Simulation summary

* BPO4 [#84]: r2SCAN+rVV10 magnetic moment per formula unit 0.00 μB
* Ca2Mn4PbGe3 [Amm2]: r2SCAN meta-GGA (remark: another spin order may be lower) magnetic moment per formula unit 15.62 μB
* tetragonal TiBe12: PBE0 magnetic moment per formula unit 0.00 μB
* ZrRu2Zn [#225]: r2SCAN meta-GGA magnetic moment per formula unit 0.00 μB
* CdFe2TiO6 [#146]: r2SCAN meta-GGA magnetic moment per formula unit 0.00 μB
* PbAuF8 [#12]: DFT (PBE) magnetic moment per formula unit 0.00 μB
* Mn2CrBrCl5 [Pmn21]: r2SCAN+U magnetic moment per formula unit 0.00 μB
* Cu8Ge [#139]: DFT (PBEsol) magnetic moment per formula unit 0.00 μB
* Ti5Co2CuC5 [#123]: r2SCAN meta-GGA magnetic moment per formula unit 0.00 μB
* B2 ScAg [#221]: r2SCAN meta-GGA magnetic moment per formula unit 0.00 μB
* VPd3 [#194]: WC (remark: other calculations of this phase find no net moment) magnetic moment per formula unit 1.09 μB
* α-WSi2: DFT (PBE) magnetic moment per formula unit 0.00 μB
* ScWMoB6 [#160]: r2SCAN meta-GGA magnetic moment per formula unit 0.00 μB
* Ti3NbP3 [#221]: r2SCAN meta-GGA magnetic moment per formula unit 1.79 μB
* HfVSi2O7 [#5]: r2SCAN+U magnetic moment per formula unit 0.00 μB
* HfPdAu [#107]: r2SCAN meta-GGA magnetic moment per formula unit 0.00 μB
* SrIrO4 [#36]: r2SCAN meta-GGA magnetic moment per formula unit 0.00 μB
* Ba6InN [#12]: r2SCAN+rVV10 magnetic moment per formula unit 1.99 μB
* SiAs2Te4 [#166]: r2SCAN meta-GGA magnetic moment per formula unit 0.00 μB
* La4MnOSe6 [P63mc]: r2SCAN meta-GGA magnetic moment per formula unit 0.00 μB
* CaCuOI2 [#164]: r2SCAN+rVV10 magnetic moment per formula unit 0.00 μB
* LaAuCd [#189]: DFT (PBEsol) magnetic moment per formula unit 0.00 μB
* Sc2HfNi2Ge3 [Cmcm]: r2SCAN meta-GGA magnetic moment per formula unit 0.00 μB
* V4WCr [#65]: r2SCAN meta-GGA magnetic moment per formula unit 0.00 μB